| compound | symmetry | theory | E_onset (direct absorption, α = 1/μm) [eV] | computed absorption threshold measured from the band-gap energy [eV] | E_onset (direct absorption, α = 10/μm) [eV] | linear absorption coefficient (direct transitions, 589 nm) [per μm] | η_max of an ideal 0.5 μm thick solar cell (direct transitions only) [%] |
|---|---|---|---|---|---|---|---|
| orthorhombic Tl2CrO4 | Pnma | r²SCAN shifted to the HSE06 gap | 3.54 | 0.24 | 3.60 | 0.00 | 1.0 |
| Al2S3 | Cmc21 | r²SCAN+rVV10 shifted to the HSE06 gap | 4.28 | 0.61 | 4.78 | 0.00 | 0.0 |
| Na3Ca2SbO6 | Fddd | r²SCAN shifted to the HSE06 gap | 4.88 | 0.32 | 5.42 | 0.00 | 0.0 |
| SrTiGe2O7 | C2 | r²SCAN shifted to the HSE06 gap | 4.94 | 0.12 | 5.07 | 0.00 | 0.0 |